## Ba3SnN (space group P6_3/mmc)
r2SCAN+rVV10 results
mass per unit volume: 5.37 g/cm3
ΔE vs. competing phases: 12 meV atom⁻¹
cohesive energy E_c: 3.77 eV per atom
total DOS at the Fermi energy: 0.65 per eV per atom

## Na2CoO3 (space group Cc)
r2SCAN results
mass per unit volume: 3.03 g/cm3
ΔE vs. competing phases: 57 meV atom⁻¹
cohesive energy E_c: 3.98 eV per atom

## trilithium tantalate (space group I4/mmm)
r2SCAN results
mass per unit volume: 6.20 g/cm3
cohesive energy E_c: 5.66 eV per atom

## BaNi4O8 (space group R-3m)
r2SCAN+U results
mass per unit volume: 4.68 g/cm3
ΔE vs. competing phases: 41 meV atom⁻¹

## SrCaF4 (space group Pmn2_1)
r2SCAN results
mass per unit volume: 4.15 g/cm3
cohesive energy E_c: 5.43 eV per atom

## CsRb4I5 (space group Pmma)
r2SCAN results
mass per unit volume: 2.97 g/cm3
ΔE vs. competing phases: 60 meV atom⁻¹
cohesive energy E_c: 2.67 eV per atom

## calcium magnesium nitride (space group P-3m1)
r2SCAN results
mass per unit volume: 2.97 g/cm3
ΔE vs. competing phases: -48 meV atom⁻¹
cohesive energy E_c: 4.00 eV per atom

## (As4S5)(As4OS5) (space group Cm), spin-unpolarized
r2SCAN+D4 results
mass per unit volume: 3.14 g/cm3

## Ag2Fe4S7 (space group C2)
r2SCAN results
mass per unit volume: 4.01 g/cm3
ΔE vs. competing phases: 29 meV atom⁻¹
cohesive energy E_c: 3.92 eV per atom

## SbAs3S6 (space group P1)
r2SCAN+D4 results
mass per unit volume: 3.63 g/cm3
ΔE vs. competing phases: 11 meV atom⁻¹

## Mg2Ni6BH (space group Fm-3m)
PBEsol results
mass per unit volume: 6.68 g/cm3
total DOS at the Fermi energy: 0.08 per eV per atom

## Si(OH)2F2 (space group P2_1/c)
r2SCAN results
mass per unit volume: 2.93 g/cm3
ΔE vs. competing phases: 38 meV atom⁻¹
cohesive energy E_c: 4.69 eV per atom

## K2TcBr6 (space group P2_1/c)
r2SCAN+rVV10 results
mass per unit volume: 4.00 g/cm3
ΔE vs. competing phases: -78 meV atom⁻¹
cohesive energy E_c: 3.20 eV per atom

## RbBi2IF6 (space group C2)
r2SCAN+rVV10 results
mass per unit volume: 6.59 g/cm3
ΔE vs. competing phases: 30 meV atom⁻¹
cohesive energy E_c: 3.73 eV per atom

## CsAsF4 (space group P-421m)
r2SCAN results
mass per unit volume: 3.66 g/cm3

## palmierite-type lead(II) orthovanadate
r2SCAN results
mass per unit volume: 7.49 g/cm3
ΔE vs. competing phases: 22 meV atom⁻¹
cohesive energy E_c: 5.17 eV per atom

## Ba2NiTcO6 (space group P63mc)
r2SCAN+U results
mass per unit volume: 6.46 g/cm3
ΔE vs. competing phases: 18 meV atom⁻¹

## nickel diantimonide (space group I4/mcm)
r2SCAN results
mass per unit volume: 8.35 g/cm3
cohesive energy E_c: 3.09 eV per atom
total DOS at the Fermi energy: 0.57 per eV per atom
observed: NiSb2 (marcasite, Pnnm): density 8.01 g/cm³ (298 K)

## InGaSe2 (space group R3m)
PBE+D3(BJ) results
mass per unit volume: 5.317 g/cm3
mean NN distance: 2.572 Å
a: 3.897 Å
lattice parameter c: 24.40 Å
average Se-site bond length (3 nearest neighbors): 2.574 Å

## KCu6Se5 (space group P-4m2)
r2SCAN results
mass per unit volume: 5.73 g/cm3
ΔE vs. competing phases: 5 meV atom⁻¹
cohesive energy E_c: 3.45 eV per atom
total DOS at the Fermi energy: 0.61 per eV per atom

## bismuth oxide iodate (space group Pca2_1)
r2SCAN results
mass per unit volume: 7.34 g/cm3
ΔE vs. competing phases: -36 meV atom⁻¹
cohesive energy E_c: 3.27 eV per atom

## delafossite silver chromium dioxide (space group R-3m)
r2SCAN+U results
mass per unit volume: 6.63 g/cm3
ΔE vs. competing phases: -78 meV atom⁻¹
observed: density 6.85 g/cm³

## BaAuP (space group P6_3/mmc)
HSE06 results
mass per unit volume: 7.89 g/cm3
ΔE vs. competing phases: -82 meV atom⁻¹

## defect chalcopyrite cadmium aluminum selenide (space group I-4)
r2SCAN results
mass per unit volume: 4.389 g/cm3
mean NN distance: 2.437 Å
a: 5.820 Å
lattice parameter c: 10.77 Å
mean nearest-neighbour (NN) distance of aluminum for a coordination number of 4: 2.401 Å
observed: density 4.5 g/cm³ (defect chalcopyrite, 298 K), a = 5.735 Å (tetragonal, chalcopyrite type)

## silver(I) selenate (space group Fd-3m)
r2SCAN results
mass per unit volume: 6.26 g/cm3
ΔE vs. competing phases: 26 meV atom⁻¹
cohesive energy E_c: 3.30 eV per atom

## CoMnF4 (space group P2/m)
r2SCAN+U results
mass per unit volume: 4.28 g/cm3
ΔE vs. competing phases: 46 meV atom⁻¹

## MgHfS3 (space group R-3)
r2SCAN+D3 results
mass per unit volume: 4.84 g/cm3
ΔE vs. competing phases: 34 meV atom⁻¹

## Li4PrZnSb3 (space group R3m)
r2SCAN+rVV10 results
mass per unit volume: 4.90 g/cm3
ΔE vs. competing phases: 31 meV atom⁻¹

## YCuCdP2 (space group P2_1/m)
r2SCAN+rVV10 results
mass per unit volume: 5.70 g/cm3
cohesive energy E_c: 4.18 eV per atom

## BiAlO3 (space group R-3)
r2SCAN+rVV10 results
mass per unit volume: 6.70 g/cm3
ΔE vs. competing phases: 63 meV atom⁻¹
cohesive energy E_c: 5.28 eV per atom
observed: BiAlO3 (perovskite, R3c): density 8.201 g/cm³ (from unit-cell volume)

## Cs2LiTlF6 (space group Fm-3m)
r2SCAN results
mass per unit volume: 5.83 g/cm3
cohesive energy E_c: 3.71 eV per atom

## La2TeI (space group R-3m)
r2SCAN+rVV10 results
mass per unit volume: 6.56 g/cm3
ΔE vs. competing phases: 70 meV atom⁻¹
cohesive energy E_c: 4.60 eV per atom
total DOS at the Fermi energy: 0.78 per eV per atom